{"compound": "C₁₈H₈N₂", "space_group": "#14", "method": "r2SCAN+rVV10", "average net Bader charge per C atom [e]": 0.10, "average net Bader charge per N atom [e]": -1.28}
{"compound": "V₆MoMn", "space_group": "#123", "method": "r2SCAN", "rigidity modulus [GPa]": 36, "elastic modulus (E) [GPa]": 99}
{"compound": "Ca₂PdSb₂", "space_group": "#12", "method": "r2SCAN+rVV10", "N(EF) [per eV per atom]": 0.50}
{"compound": "LaIrPdGe₂", "space_group": "#129", "method": "r2SCAN", "4d-projected electron count per Pd site in the occupied bands": 9.3, "occupied Pd 4d band center relative to the Fermi level [eV]": -3.36, "4s-projected electron count per Ge site in the occupied bands": 1.4, "occupied Ge 4s band center relative to the Fermi level [eV]": -9.01, "4p-projected electron count per Ge site in the occupied bands": 2.8, "occupied Ge 4p band center relative to the Fermi level [eV]": -3.39}
{"compound": "TiMoP₂", "space_group": "#164", "method": "HSE06", "remark": "without LO-TO splitting", "highest phonon wavenumber at q = 0 (without LO–TO splitting) [cm^-1]": 429}
{"compound": "SnGe4S3Te2", "space_group": "R3m", "system": "+1.6% biaxial strain in the (0001) plane", "method": "TPSS", "orientationally averaged effective hole mass (harmonic average) [m₀]": 0.389}
{"compound": "Co2O(PO4)", "space_group": "C2/c", "system": "at 300 K", "method": "r2SCAN+U", "Λ_median of heat-carrying phonons [nm]": 19, "median group velocity of heat-carrying phonons [km s⁻¹]": 3.5, "median phonon lifetime (heat-carrying modes) [ps]": 5.7}
{"compound": "Ra2GdNbO6", "space_group": "Fm-3m", "method": "r2SCAN", "E_above_hull [meV atom⁻¹]": 0.0, "cohesion energy [eV per atom]": 6.33, "density [g cm⁻³]": 8.34, "formation enthalpy with spin-orbit coupling [eV per atom]": -3.284}
{"compound": "ZnMoN₂", "space_group": "#186", "method": "HSE06", "calculated electronic band gap [eV]": 0.48}
{"compound": "Hf₃GeO₈", "space_group": "#121", "system": "O vacancy (V_O), atomic position 8i: 0.21, 0.21, 0.41", "method": "r2SCAN with HSE06 band edges", "E_ZPL (hole capture, initial charge +1) [eV]": 3.32, "Franck–Condon relaxation energy on hole trapping by the +1 charge state [eV]": 2.30, "mean phonon energy ħω for hole capture at q = +1 [meV]": 33, "Huang–Rhys factor (lower bound) for hole capture in the +1 charge state": 70.7, "classical activation barrier to radiationless hole capture at a centre of charge +1 [eV]": 0.11, "Eem (radiative h⁺ capture, initial charge +1) [eV]": 1.02}
{"compound": "Mg₂Ni₂AuZn₅", "space_group": "#127", "method": "r2SCAN", "E_form [eV per atom]": -0.21}
{"compound": "Ag₂U₃S₈", "space_group": "#12", "method": "r2SCAN+rVV10", "calculated electronic band gap [eV]": 0.10}
{"compound": "ZrMnCoP₂", "space_group": "#119", "method": "r2SCAN", "real relative permittivity (n² − k²) at 633 nm": 4.0, "imaginary permittivity ε″ at 633 nm": 15}
{"compound": "Sc₂InSe", "space_group": "#166", "method": "WC", "remark": "doubtful: it includes the strain energy of another functional's geometry", "E_form [eV per atom]": -1.05}
{"compound": "CsZnInCl₄", "space_group": "#11", "method": "r2SCAN+rVV10", "C11 [GPa]": 27.1, "C12 [GPa]": 8.7, "C13 [GPa]": 9.6, "C22 [GPa]": 36.4, "C23 [GPa]": 8.5, "C33 [GPa]": 38.8}
{"compound": "Mg₃Ru₂PdSn₃", "space_group": "#189", "method": "r2SCAN", "interband contribution to ε2 at 3 eV": 14, "interband contribution to ε2 at 5 eV": 11}
{"compound": "TiRh", "space_group": "#123", "system": "under uniaxial strain of -3% in the [001] direction", "method": "r2SCAN", "average vF [10⁵ m/s]": 3.438, "uniaxial normal stress (compression negative) [GPa]": -2.764}
{"compound": "Cu2MoSe4", "space_group": "P-42m", "system": "Mg on Cu's site", "method": "HSE06", "remark": "further charges may be stable", "(1+/0) donor level above the valence band [eV]": 0.75, "donor ionization energy (1+/0) [eV]": 0.61, "acceptor ionization energy (0/1-) [eV]": 1.31, "(0/1-) acceptor level below the conduction band [eV]": 0.04}
{"compound": "Cd2B2SiO7", "space_group": "P-421m", "method": "SevenNet-0 (machine-learned potential)", "E_form [eV per atom]": -2.12}
{"compound": "Mn₃Sb₄(N₂H₄)₂(OH)₂S₈", "space_group": "#2", "method": "r2SCAN+rVV10 shifted to the HSE06 gap", "calculated blueshift of the absorption onset from the bandgap [eV]": 0.41, "photon energy at which the direct absorption coefficient reaches 10 μm⁻¹ [eV]": 3.24, "direct optical absorption coefficient α at λ = 589 nm [per μm]": 0.00, "photovoltaic efficiency limit of a 0.5 μm film from direct optical transitions [%]": 12.7}
{"compound": "RbAuF₆", "space_group": "#166", "method": "r2SCAN shifted to the HSE06 gap", "refractive index at 589 nm (E ⊥ c)": 1.68, "real part of the refractive index for E ∥ c at 589 nm": 1.71}
{"compound": "ZnAl2Se3Te", "space_group": "P1", "system": "Ag substituting for Zn, 1 in 5", "method": "PBEsol", "remark": "doubtful: the moment doesn't fit the electron count, so bands are partly filled on this k-mesh", "total spin magnetic moment of the cell [μB]": 0.583, "largest on-site spin moment [μB]": 0.117}
{"compound": "2H-CuAlO2", "space_group": "P63/mmc", "method": "r2SCAN+rVV10", "magnetic moment per atom [Bohr magnetons per atom]": 0.00}
{"compound": "Sn₅Bi", "space_group": "#191", "method": "r2SCAN", "remark": "metallic, and in good metals electrons carry most of the heat", "bulk/shear modulus ratio": 1.91, "longitudinal wave velocity [km s⁻¹]": 3.38, "transverse acoustic velocity [km s⁻¹]": 1.88, "Debye-averaged speed of sound [km s⁻¹]": 2.09, "Debye temperature [K]": 203, "minimal lattice thermal conductivity (k_min) [W m⁻¹ K⁻¹]": 0.42}
{"compound": "AgBiGeTe₃", "space_group": "#44", "method": "r2SCAN+rVV10", "perceptual lightness L*": 90, "CIE 1976 a* coordinate": -1, "color parameter b*": 0.00, "chroma (C*ab)": 1}
{"compound": "AgAu₅Al₂", "space_group": "#71", "method": "r2SCAN", "remark": "metallic, and in good metals electrons carry most of the heat", "bulk/shear modulus ratio": 5.18, "longitudinal wave velocity [km s⁻¹]": 3.28, "transverse acoustic velocity [km s⁻¹]": 1.29, "Debye-averaged speed of sound [km s⁻¹]": 1.46, "Debye temperature [K]": 168, "minimal lattice thermal conductivity (k_min) [W m⁻¹ K⁻¹]": 0.49}
{"compound": "Cu₂In₂SeS₃", "space_group": "#5", "system": "excess electron self-trapped as a small polaron", "method": "r2SCAN", "remark": "no self-trapped carrier was found", "EST [eV]": 0.00}
{"compound": "Fe2PtAgNi4", "space_group": "P4/mmm", "method": "HSE06", "density of electronic states g(E) within roughly 0.2 eV on either side of the Fermi level [states/eV per atom]": 0.222, "electron spin polarization in an energy window around EF [%]": -10.66, "largest on-site spin moment [μB]": 3.622}
{"compound": "InP/Ga₀.₁₈₇₅In₀.₈₁₂₅P heterojunction grown on InP(110)", "method": "HSE06 + SOC", "conduction band step from InP to Ga0.1875In0.8125P [eV]": -0.024, "valence band step from Ga0.1875In0.8125P to InP [eV]": -0.050, "calculated energy gap of InP [eV]": 1.384, "calculated energy gap of Ga0.1875In0.8125P [eV]": 1.310}
{"compound": "Sc₃GeN", "space_group": "#63", "method": "r2SCAN", "energy of the highest-frequency phonon mode [meV]": 61}
{"compound": "Cs₂MgI₃Br", "space_group": "#71", "method": "r2SCAN+rVV10", "main component Vzz of the EFG tensor at Cs [×10²¹ V/m²]": -0.063, "EFG asymmetry (Cs)": 0.12, "unsigned quadrupole coupling constant (QCC) of Cs [MHz]": 0.0052, "highest zero-field quadrupole resonance frequency of the Cs nuclei [MHz]": 0.0011, "main component Vzz of the EFG tensor at Mg [×10²¹ V/m²]": 0.30, "EFG asymmetry (Mg)": 0.98}
{"compound": "Na₃Sc₂SbTe₆", "space_group": "#12", "method": "r2SCAN + SOC", "spin splitting of the valence band [meV]": 0.00, "valence-band spin-splitting strength αv [eV Å]": 0.00, "CB spin splitting [meV]": 0.00, "conduction-band spin-splitting constant α [eV Å]": 0.00}